DFT results

BeNaAgSiSe4 [C2] by r2SCAN meta-GGA -> volume of the conventional unit cell 1100 Å³, number of formula units Z 6
palmierite-type strontium orthovanadate by r2SCAN meta-GGA -> volume of the conventional unit cell (hexagonal axes, Z = 3) 548.2 Å³, volume per atom 14.06 Å³